orthorhombic KH$_2$BrCl$_2$ (Imm2) | r²SCAN+rVV10 | net moment 0.00 μB/formula unit
cubic Mn$_2$PtFe (F$\bar{4}$3m) | WC (remark: another spin order may be lower) | net magnetic moment per formula unit 7.76 μB
monoclinic MnNaRb$_2$O$_4$ (P2$_1$/m) | r²SCAN+U | net magnetic moment 2.0 μB/formula unit
Zn2GeSe2S2 (Fmm2) | DFT-r2SCAN | total magnetic moment 0.00 μB/formula unit
monoclinic Ni$_8$O$_7$ (P2$_1$/m) | DFT-r2SCAN | net magnetic moment 0.00 μB per formula unit
tetragonal ZnIr$_3$Mn$_2$ (P4/mmm) | DFT-PBEsol (remark: not the ground state) | total magnetic moment 1.56 μB per formula unit
Cu2SeSO8 (Amm2) | DFT-PBEsol (remark: another spin order may be lower) | net moment 2.00 μB/formula unit
tetragonal CuNaSe (P4/nmm) | DFT-r2SCAN | magnetic moment 0.00 μB per formula unit